First-principles data

r2SCAN+rVV10 run on C14H14AgN5O3 in P2/c, monoclinic finished: nearest neighbours (C–H) = 1.08 Å, nearest neighbours (O–N) = 1.24 Å, nearest neighbours (C–N) = 1.30 Å, nearest neighbours (C–C) = 1.38 Å, nearest neighbours (Ag–N) = 2.16 Å
r²SCAN run on Ba2Mn2OSe2F2 in I4/mmm finished: nearest neighbours (Mn–O) = 2.12 Å, nearest neighbours (Ba–F) = 2.63 Å, nearest neighbours (Mn–Se) = 2.81 Å
r2SCAN+rVV10 run on C8H9BrF3NO in P1, triclinic finished: nearest neighbours (H–N) = 1.02 Å, nearest neighbours (C–H) = 1.09 Å, nearest neighbours (C–O) = 1.23 Å, nearest neighbours (C–C) = 1.33 Å, nearest neighbours (C–F) = 1.33 Å, nearest neighbours (C–Br) = 1.91 Å
r²SCAN run on IrScO4 in P21/c, monoclinic finished: nearest neighbours (Ir–O) = 1.92 Å, nearest neighbours (Sc–O) = 2.02 Å
r2SCAN+rVV10 run on C23H16S in P-1, triclinic finished: nearest neighbours (C–H) = 1.08 Å, nearest neighbours (C–C) = 1.37 Å, nearest neighbours (C–S) = 1.74 Å
r2SCAN+rVV10 run on Mg2AgRb3Cl9 in P-3m1, trigonal finished: nearest neighbours (Mg–Cl) = 2.47 Å, nearest neighbours (Ag–Cl) = 2.57 Å, nearest neighbours (Rb–Cl) = 3.51 Å
r2SCAN+rVV10 run on In3Se2 in R-3m, rhombohedral finished: nearest neighbours (In–Se) = 2.82 Å
r²SCAN run on Ba3Au4Sn4 in Immm finished: nearest neighbours (Au–Sn) = 2.73 Å, nearest neighbours (Ba–Au) = 3.63 Å, nearest neighbours (Ba–Sn) = 3.64 Å
r²SCAN run on Al2GaIr2NiTi3 in Amm2, orthorhombic finished: nearest neighbours (Ni–Al) = 2.41 Å, nearest neighbours (Ni–Ga) = 2.42 Å, nearest neighbours (Ir–Al) = 2.63 Å, nearest neighbours (Ti–Ir) = 2.65 Å
r²SCAN run on Pd12Bi3Sb in P4/mmm finished: nearest neighbours (Pd–Pd) = 2.82 Å, nearest neighbours (Pd–Sb) = 2.82 Å, nearest neighbours (Pd–Bi) = 2.89 Å
r2SCAN+rVV10 run on C16H18Cl2N2O10Pd in P-1 finished: nearest neighbours (H–O) = 0.98 Å, nearest neighbours (H–C) = 1.08 Å, nearest neighbours (C–O) = 1.21 Å, nearest neighbours (N–C) = 1.34 Å, nearest neighbours (C–C) = 1.39 Å, nearest neighbours (N–Pd) = 2.01 Å
r2SCAN+rVV10 run on RbGeBrF2 in P21/m, monoclinic finished: nearest neighbours (Ge–F) = 1.83 Å, nearest neighbours (Ge–Br) = 2.59 Å, nearest neighbours (Rb–F) = 2.82 Å
r²SCAN run on AuCuTi in I4mm, tetragonal finished: nearest neighbours (Ti–Cu) = 2.69 Å, nearest neighbours (Cu–Au) = 2.70 Å
r2SCAN+rVV10 run on AgLaSrSeS2 in Cmcm, orthorhombic finished: nearest neighbours (Ag–S) = 2.51 Å, nearest neighbours (Ag–Se) = 2.64 Å, nearest neighbours (La–S) = 2.91 Å, nearest neighbours (Sr–Se) = 3.07 Å
r²SCAN run on AlLa2Ca in P4/mmm, tetragonal finished: nearest neighbours (La–Al) = 3.25 Å, nearest neighbours (Ca–Ca) = 3.71 Å
r²SCAN run on Pa2MnZnO8 in C2, monoclinic finished: nearest neighbours (Mn–O) = 1.88 Å, nearest neighbours (Zn–O) = 1.97 Å, nearest neighbours (Pa–O) = 2.11 Å
r²SCAN run on Zr6MnCu in I4/mmm finished: nearest neighbours (Zr–Cu) = 2.85 Å, nearest neighbours (Zr–Mn) = 2.85 Å, nearest neighbours (Zr–Zr) = 3.13 Å
r²SCAN run on Ti2Ac2O7 in Cmc21, orthorhombic finished: nearest neighbours (Ti–O) = 1.78 Å, nearest neighbours (Ac–O) = 2.49 Å
r²SCAN run on MgY3O in Pm-3m, cubic finished: nearest neighbours (Y–O) = 2.42 Å, nearest neighbours (Y–Mg) = 3.42 Å
r²SCAN run on Mg6Zn6In in Immm finished: nearest neighbours (Zn–Zn) = 2.63 Å, nearest neighbours (Mg–Zn) = 2.82 Å, nearest neighbours (Mg–In) = 3.08 Å
r2SCAN+rVV10 run on ULuCsS5 in Cmcm, orthorhombic finished: nearest neighbours (S–S) = 2.09 Å, nearest neighbours (Lu–S) = 2.64 Å, nearest neighbours (U–S) = 2.78 Å, nearest neighbours (Cs–S) = 3.53 Å
r²SCAN run on Sn3Rh4MgBa2 in P-4m2, tetragonal finished: nearest neighbours (Rh–Sn) = 2.64 Å, nearest neighbours (Mg–Rh) = 2.70 Å, nearest neighbours (Ba–Rh) = 3.47 Å
r2SCAN+rVV10 run on ZrCoTlSe3 in P21/m, monoclinic finished: nearest neighbours (Co–Se) = 2.41 Å, nearest neighbours (Zr–Se) = 2.62 Å, nearest neighbours (Tl–Se) = 3.17 Å
r2SCAN+rVV10 run on DyTb2Na3Te6 in C2/m, monoclinic finished: nearest neighbours (Dy–Te) = 3.08 Å, nearest neighbours (Tb–Te) = 3.09 Å, nearest neighbours (Na–Te) = 3.20 Å
r²SCAN run on HoHSe in P-6m2, hexagonal finished: nearest neighbours (Ho–H) = 2.20 Å, nearest neighbours (Ho–Se) = 2.93 Å
r²SCAN run on Nb6VW in Amm2 finished: nearest neighbours (Nb–W) = 2.79 Å, nearest neighbours (Nb–V) = 2.80 Å, nearest neighbours (Nb–Nb) = 2.81 Å
r2SCAN+U run on CoZn3O4 in Pmn21, orthorhombic finished: nearest neighbours (Zn–O) = 1.97 Å, nearest neighbours (Co–O) = 1.99 Å
r²SCAN run on LiYbBO3 in P21/c finished: nearest neighbours (B–O) = 1.38 Å, nearest neighbours (Li–O) = 1.93 Å, nearest neighbours (Yb–O) = 2.37 Å
r²SCAN run on Li4SeS in P4/mmm, tetragonal finished: nearest neighbours (Li–S) = 2.50 Å, nearest neighbours (Li–Se) = 2.56 Å
r²SCAN run on NiAu3Sn6 in P21/c finished: nearest neighbours (Ni–Sn) = 2.57 Å, nearest neighbours (Au–Sn) = 2.75 Å
r²SCAN run on MgAs4 in P21/c, monoclinic finished: nearest neighbours (As–As) = 2.42 Å, nearest neighbours (Mg–As) = 2.73 Å
r2SCAN+U run on Ti2Co2La3SrO12 in C222, orthorhombic finished: nearest neighbours (Ti–O) = 1.92 Å, nearest neighbours (Co–O) = 2.00 Å, nearest neighbours (La–O) = 2.51 Å, nearest neighbours (Sr–O) = 2.60 Å